According to DFT-r2SCAN, PdPtAgIn (F-43m) (remark: elastically unstable) has a mass density of 13 g/cc.